| formula | symmetry | case | measured | theory | result |
|---|---|---|---|---|---|
| Cs2ThF6 | P-3 | - | - | DFT (r2SCAN) | ρ_calc 5.22 g/cm^3; energy above the convex hull of competing phases 76 meV per atom; E_coh 5.19 eV per atom |
| Ni4Be2Al3 | I4/mmm | - | - | DFT (r2SCAN) | ρ_calc 5.76 g/cm^3; energy above the convex hull of competing phases 28 meV per atom; E_coh 4.65 eV per atom; electronic DOS g(E_F) 0.38 per eV per atom |
| Sm2MgSiO6 | R-3 | - | - | DFT (r2SCAN) | ρ_calc 7.08 g/cm^3; energy above the convex hull of competing phases 54 meV per atom |
| ErOBr | P4/nmm | - | - | DFT (PBE) | ρ_calc 6.35 g/cm^3; energy above the convex hull of competing phases -59 meV per atom |
| NaTl2F3 | R3m | - | - | r²SCAN+rVV10 | ρ_calc 6.35 g/cm^3; energy above the convex hull of competing phases 116 meV per atom; E_coh 3.54 eV per atom |
| HgCl2 | R-3m | - | HgCl2 (Pnma): density 5.53 g/cm³ (given as specific gravity), cohesive energy 529 kJ/mol, or 1.828 eV per atom (enthalpy of atomisation at 298 K) | r²SCAN+rVV10 | ρ_calc 5.92 g/cm^3; energy above the convex hull of competing phases 26 meV per atom; E_coh 1.94 eV per atom |
| TmCd2 | P6/mmm | - | - | DFT (r2SCAN) | ρ_calc 9.33 g/cm^3; energy above the convex hull of competing phases -22 meV per atom; electronic DOS g(E_F) 0.61 per eV per atom |
| Bi3ScO3F6 | R-3 | - | - | DFT (r2SCAN) | ρ_calc 6.78 g/cm^3; energy above the convex hull of competing phases 60 meV per atom; E_coh 4.50 eV per atom |
| Nb3B3C | Cmcm | - | - | DFT (r2SCAN) | ρ_calc 7.32 g/cm^3; E_coh 7.28 eV per atom; electronic DOS g(E_F) 0.22 per eV per atom |
| SrPb2I6 | P-31m | - | - | r²SCAN+rVV10 | ρ_calc 5.37 g/cm^3; energy above the convex hull of competing phases 4 meV per atom |
| CsLuMo2O8 | P-3m1 | - | - | DFT (r2SCAN) | ρ_calc 4.16 g/cm^3; energy above the convex hull of competing phases 8 meV per atom; E_coh 5.87 eV per atom |
| M'-LuTaO4 | P2/c | - | LuTaO4 (phase not stated): density 9.75 g/cm³ | DFT (r2SCAN) | ρ_calc 9.77 g/cm^3; energy above the convex hull of competing phases -64 meV per atom; E_coh 7.47 eV per atom |
| TlPbTe2Cl2 | P4mm | - | - | optB86b-vdW | ρ_calc 6.78 g/cm^3; electronic DOS g(E_F) 0.18 per eV per atom |
| NaCuSe | P4/nmm | - | - | DFT (r2SCAN) | ρ_calc 4.90 g/cm^3; energy above the convex hull of competing phases 41 meV per atom; E_coh 3.22 eV per atom |
| K2Ca(CO3)2 | R-3m | - | density 2.61 g/cm³ (bütschliite, X-ray density) | DFT (r2SCAN) | ρ_calc 2.63 g/cm^3; energy above the convex hull of competing phases -18 meV per atom; E_coh 5.45 eV per atom |
| Cs2CaHfO4 | P21/m | - | - | DFT (r2SCAN) | ρ_calc 5.25 g/cm^3; energy above the convex hull of competing phases 59 meV per atom; E_coh 5.41 eV per atom |
| NbBO4 | I41/amd | - | density 5.27 g/cm³ (zircon type, X-ray density) | optB86b-vdW | ρ_calc 5.19 g/cm^3; energy above the convex hull of competing phases -68 meV per atom |
| beta-SrSi2 | - | - | density 3.51 g/cm³ (α-ThSi2 type, high-pressure high-temperature synthesised form, X-ray diffraction) | DFT (r2SCAN) | ρ_calc 3.49 g/cm^3; energy above the convex hull of competing phases 11 meV per atom; E_coh 4.12 eV per atom; electronic DOS g(E_F) 0.28 per eV per atom |
| ZrCo2Ge2 | I4/mmm | - | - | DFT (r2SCAN) | ρ_calc 8.19 g/cm^3; E_coh 4.99 eV per atom |
| Na2CdSnO4 | P2/m | - | - | DFT (r2SCAN) | ρ_calc 5.67 g/cm^3; energy above the convex hull of competing phases 28 meV per atom; E_coh 3.96 eV per atom |
| NaMnCrTe2 | I-4m2 | - | - | r²SCAN+rVV10 | ρ_calc 4.87 g/cm^3; energy above the convex hull of competing phases 85 meV per atom; E_coh 3.24 eV per atom |
| BaCu4S3 | P4/mmm | - | - | DFT (r2SCAN) | ρ_calc 5.87 g/cm^3; E_coh 4.05 eV per atom |
| chalcopyrite CdSnAs2 | I-42d | - | density 5.72 g/cm³ (chalcopyrite) | DFT (PBE) | ρ_calc 5.38 g/cm^3; energy above the convex hull of competing phases -44 meV per atom; E_coh 2.60 eV per atom; electronic DOS g(E_F) 0.004 per eV per atom |
| Cr5Si3 | I4/mcm | no spin | Cr5Si3 (tetragonal, I4/mcm): density 5.84 g/cm³ | DFT (r2SCAN) | ρ_calc 6.21 g/cm^3; E_coh 4.06 eV per atom; electronic DOS g(E_F) 0.825 per eV per atom |